| Formula | Space group | Theory | Remark | Bulk over shear modulus | Longitudinal sound speed [km/s] | Transverse sound speed [km/s] | Mean sound speed [km/s] | Debye temperature [K] | Minimum lattice thermal conductivity [W/(m K)] |
|---|---|---|---|---|---|---|---|---|---|
| Ga2 La1 Mg1 Zn1 | #119 | DFT (r2SCAN) | metallic, and in good metals electrons carry most of the heat | 1.35 | 4.81 | 2.94 | 3.24 | 350 | 0.78 |